Calculated properties

| Formula | Space group | Method | Remark | Result |
|---|---|---|---|---|
| CsNa5As2 | P3m1 | DFT-r2SCAN | - | total magnetic moment per formula unit 0.00 μB |
| Ag2MnCl4 | I-4 | sX-LDA | another spin order may be lower | total magnetic moment 5.00 μB per formula unit |
| Ni2Cu5Sn4Sb4 | P-3m1 | DFT-r2SCAN | - | total spin moment per formula unit 0.00 μB |
| ErNiAs | F-43m | DFT-r2SCAN | another spin order may be lower | magnetic moment 3.0 μB/formula unit |
| BeFeF4 | Cmcm | r2SCAN+U | - | M_tot per f.u. 0.00 Bohr magnetons |
| Ag4Au5Mn | P2/m | r2SCAN+rVV10 | not the ground state | total magnetic moment 4.42 μB per formula unit |
| WTeO6 | R-3 | DFT-r2SCAN | - | magnetic moment per formula unit 0.00 μB |
| Co3Ag4Cu5 | P3m1 | r2SCAN+rVV10 | another spin order may be lower | total magnetic moment 5.53 μB/formula unit |
| Mg3PN | Pm-3m | DFT-r2SCAN | - | total spin moment per formula unit 0.00 μB |
| Cs2NiAs2 | Cmcm | r2SCAN+rVV10 | - | total magnetic moment per formula unit 0.00 μB |
| L21 Mn2VAl | - | MVS | doubtful | magnetic moment per formula unit 3.92 μB |
| Ni3Fe | P4/mmm | BEEF-vdW | - | total spin moment 4.45 μB per formula unit |